Calculated properties

| crystal | symmetry | functional | result |
|---|---|---|---|
| SrCoCdGa2 | P4/mmm | TM | unit cell volume (Z = 1) 104.2 Å³ |
| NbCr3 | Immm | HSE12s | unit cell volume (8 atoms) 102.8 Å³ |